Mn3Fe3Ge2 (space group #187); DFT-r2SCAN; heat of formation -0.04 eV atom⁻¹
Rb3TlOs2O8 (space group #164); r2SCAN shifted to the HSE06 gap; n∞ 1.97; high-frequency dielectric constant 3.87; index of refraction at 589 nm 2.14; birefringence Δn at long wavelengths 0.047; double refraction for 589 nm light 0.037; direct absorption onset at α = 1 μm⁻¹ 2.36 eV
Sr2PdAg3In4 (space group P-4m2); DFT-r2SCAN; energy width ΔE of the hyperbolic window 0.00 eV; interband ε2 averaged over 800–2500 nm 38
NbRu5 (space group #65); SevenNet-l3i5 (machine-learned potential); mean atomic volume 14.7 Å³ per atom